DFT results

cubic Sc5CuS8 (space group #216) was studied in HSE06, where its calculated energy gap equals 2.2 eV.

Within rMS-RPBEl, rhombohedral CoPdNi2 (space group #160) is found to have a calculated energy gap of 0.0 eV.

tetragonal V5CoSi2 (space group #115) was studied in M06-SX, where its calculated energy gap equals 0.0 eV.

Within HSE06, monoclinic Hg2IrF8 (space group #12) is found to have a calculated energy gap of 2.0 eV.

Ga4Si2TeSe (space group I-4) (at 1 GPa) was studied in HSE12, where its calculated energy gap equals 1.5 eV.

triclinic AgGa3(NO2)4(NO3)16 (space group #1) was studied in HSE06, where its calculated energy gap equals 1.6 eV.

monoclinic Mg2Pb5S5Se2 (space group #8) was studied in WC, where its calculated energy gap equals 0.6 eV.

Within HSE12s, ZrZnNi4 (space group F-43m) (at 2.5 GPa) is found to have a calculated energy gap of 0.0 eV.